Simulation summary

| Compound | Symmetry | Method | Remark | Result |
|---|---|---|---|---|
| LiSbS2 | C2/c | r²SCAN+rVV10 | without LO-TO splitting | highest zone-center phonon 286 cm-1 |
| 211 MAX phase SnLu2C | - | a learned potential, Reuss's bound at 300 K, on a structure that the potential relaxed and DFT didn't | - | Reuss bulk modulus at 300 K by a learned potential 90.7 GPa |